{"compound": "tetragonal LaHfGa", "space_group": "P4/nmm, No. 129", "method": "DFT-r2SCAN", "largest local spin moment inside an integration sphere [Bohr magnetons]": 0.18}
{"compound": "CaMgAg4", "space_group": "F-43m", "method": "DFT-r2SCAN", "formation energy per atom [eV/atom]": -0.20}
{"compound": "rhombohedral Al4BAs3Bi2", "space_group": "R3m, No. 160", "method": "r2SCAN+D3(BJ)-ATM", "cell volume per atom [Å3/atom]": 24.3}
{"compound": "tetragonal Rh2MnGe", "space_group": "P4/mmm, No. 123", "method": "DFT-r2SCAN", "magnetic polarization J [T]": 1.02, "spin polarisation at the Fermi level [%]": 32, "measured": "Rh2MnGe (L2_1, Fm-3m): saturation moment per atom = 1.07 μB"}
{"compound": "GeSi2O6", "space_group": "P43212", "system": "(110) surface", "method": "DFT-r2SCAN", "γ_surf [J/m2]": 1.71}
{"compound": "tetragonal La2ScPd4Sb3", "space_group": "P-4m2, No. 115", "method": "DFT-r2SCAN", "absorption cross section per unit volume of a small sphere in water from 400 to 700 nm [μm²/μm³]": 16, "absorption cross section per unit volume of a small sphere in water from 700 to 1350 nm [μm²/μm³]": 5.9}
{"compound": "trigonal BiScTeO6", "space_group": "P-31c, No. 163", "method": "DFT-r2SCAN", "electron band mass [mₑ]": 0.57}
{"compound": "oxammite (C2H10N2O5)", "system": "at 2 gigapascals", "method": "HSE06+D3(BJ)", "computed VBM–CBM gap [eV]": 5.08}
{"compound": "trigonal BaMg2O3", "space_group": "P-3m1, No. 164", "system": "(10-10) slab", "method": "DFT-r2SCAN", "remark": "perhaps lowered by a distortion", "γ_surf [J/m2]": 0.23}
{"compound": "In0.25Ga0.75As0.0625Sb0.9375/Ga0.625Al0.375Sb heterostructure, (001) orientation, at the in-plane lattice constant of GaSb", "method": "HSE06+SOC", "conduction-band edge of Ga0.625Al0.375Sb above that of In0.25Ga0.75As0.0625Sb0.9375 [eV]": 0.498, "valence-band edge of In0.25Ga0.75As0.0625Sb0.9375 above that of Ga0.625Al0.375Sb [eV]": 0.214, "computed band gap Eg of In0.25Ga0.75As0.0625Sb0.9375 [eV]": 0.345, "computed band gap Eg of Ga0.625Al0.375Sb [eV]": 1.06}
{"compound": "demicheleite-(I) (bismuth sulfide iodide)", "space_group": "Pnma, No. 62", "system": "for T = 600 K", "method": "r2SCAN+rVV10", "phonon frequency below which 50% of the heat is carried [cm-1]": 33, "phonon frequency below which 90% of the heat is carried [cm-1]": 99}
{"compound": "monoclinic TiO (titanium monoxide)", "space_group": "Pm, No. 6", "system": "O-site N (site 1 of 9), on 1 of 18 sublattice sites", "method": "DFT-PBEsol", "density of states within about 0.4 eV of the Fermi energy [states/eV per atom]": 0.193}
{"compound": "MgV3O8", "space_group": "P21/c", "method": "r2SCAN+U", "remark": "the magnetic order is undecided", "net magnetic moment μ [μB/atom]": 0.08}
{"compound": "monoclinic NiRh4Ir2Pt2", "space_group": "C2/m, No. 12", "method": "DFT-r2SCAN", "largest local spin moment inside an integration sphere [Bohr magnetons]": 0.88}
{"compound": "orthorhombic CaVO3", "space_group": "Pnma, No. 62", "system": "(100) slab, 10.6 Å thick film", "method": "DFT-PBEsol", "net magnetic moment μ [μB/atom]": 0.07}
{"compound": "tetragonal Al2GeSe", "space_group": "I-42d, No. 122", "system": "Se-site F", "method": "DD-RSH-CAM", "(−1/+1) thermodynamic transition level above the valence band edge [eV]": 1.18, "(−1/+1) thermodynamic transition level below the conduction band edge [eV]": 0.71}
{"compound": "trigonal KP2TeO8", "space_group": "P-3, No. 147", "method": "DFT-HSE06", "computed minimum direct band gap [eV]": 2.88, "computed band gap in the presence of spin-orbit coupling [eV]": 1.14}
{"compound": "hexagonal BaHfSi3O9", "space_group": "P-6c2, No. 188", "system": "p-type conduction", "method": "r2SCAN+SOC", "max. power factor/τ (T = 300 K) [×10¹⁰ W/(m K² s)]": 12, "max. power factor/τ (T = 600 K) [×10¹⁰ W/(m K² s)]": 23, "max. power factor/τ (T = 900 K) [×10¹⁰ W/(m K² s)]": 27}
{"compound": "orthorhombic Ag2CdSnSe2S2", "space_group": "Fmm2, No. 42", "system": "Cd-site Li, at the defect's most favorable μ limit", "method": "r2SCAN+rVV10 with HSE06 band edges", "formation energy at the VBM for charge state 0 [eV]": 0.81, "formation energy at the VBM for charge state -1 [eV]": 0.85}
{"compound": "orthorhombic MgNb2O4", "space_group": "Pnnm, No. 58", "system": "interstitial H", "method": "r2SCAN, against HSE06's band edges", "EC − ED [eV]": 0.73, "energy of the defect's acceptor level (E_VBM = 0) [eV]": 1.59, "deepest defect level measured from the nearest band edge [eV]": 0.73, "ΔE_form(H_i, q = +1) at the VBM [eV]": 1.53}
{"compound": "tetragonal V2MoO6", "space_group": "P4_2/mnm, No. 136", "method": "r2SCAN+U", "Mo quadrupolar coupling constant CQ (absolute value) [MHz]": 1.91, "highest ν_NQR(Mo) [MHz]": 0.562}
{"compound": "tetragonal CaLaBi", "space_group": "I4/mmm, No. 139", "method": "r2SCAN+rVV10", "cell volume per atom [Å3/atom]": 33.1}
{"compound": "tetragonal SrMn2AsP", "space_group": "I4mm, No. 107", "system": "for T = 300 K", "method": "DFT-r2SCAN", "phonon frequency below which 50% of the heat is carried [cm-1]": 60, "phonon frequency below which 90% of the heat is carried [cm-1]": 161}
{"compound": "NiBi2", "space_group": "C2/m", "method": "r2SCAN+rVV10", "cell volume per atom [Å3/atom]": 23.4}
{"compound": "orthorhombic Hf2W2N3", "space_group": "Imm2, No. 44", "system": "biaxially strained by -2% in the (010) plane", "method": "DFT-PBEsol", "cell volume per atom [Å3/atom]": 11.4}
{"compound": "triclinic TlPbFe2I8", "space_group": "P1, No. 1", "method": "r2SCAN+U+rVV10", "net magnetic moment μ [μB/atom]": 0.00}
{"compound": "trigonal MgTiPd2Al2", "space_group": "P-3m1, No. 164", "method": "DFT-r2SCAN", "Ti 3d orbital occupancy per atom": 2.9, "Ti 3d-band center vs. EF (occupied states) [eV]": -1.63, "Pd 4d orbital occupancy per atom": 9.3, "Pd 4d-band center vs. EF (occupied states) [eV]": -3.81, "Al 3p orbital occupancy per atom": 2.5, "Al 3p-band center vs. EF (occupied states) [eV]": -2.95}
{"compound": "triclinic Li4CrO(PO4)2", "space_group": "P-1, No. 2", "method": "r2SCAN+U", "E above hull [meV/atom]": 38, "mass per unit volume [g/cc]": 2.87}
{"compound": "monoclinic C22H18N4O6S2", "space_group": "P2_1/c, No. 14", "system": "+1.5% [100] uniaxial strain", "method": "CAM-B3LYP", "remark": "doubtful: the k-mesh, or the interpolation on it, may be too coarse", "computed VBM–CBM gap [eV]": 4.49}
{"compound": "Ge5Si11", "space_group": "Cm", "method": "DFT-r2SCAN", "averaged Ge self-IFC [N/m]": 203, "averaged Si self-IFC [N/m]": 215}
{"compound": "orthorhombic MgZnSe2", "space_group": "Pna2_1, No. 33", "system": "native Se interstitial", "method": "DFT-HSE06", "(+1/+2) thermodynamic transition level above the valence band edge [eV]": 0.23, "(+1/+2) thermodynamic transition level below the conduction band edge [eV]": 2.89, "(0/+1) thermodynamic transition level above the valence band edge [eV]": 0.54, "donor ionization energy (0/+1) [eV]": 2.59, "(−2/0) thermodynamic transition level above the valence band edge [eV]": 2.74, "(−2/0) thermodynamic transition level below the conduction band edge [eV]": 0.39}
{"compound": "hexagonal MgCN2 (magnesium cyanamide)", "space_group": "P6_3/mmc, No. 194", "method": "DFT-PBEsol", "wavenumber of the lowest-lying optical phonon at the Brillouin zone centre (negative if imaginary) [cm-1]": 30.33}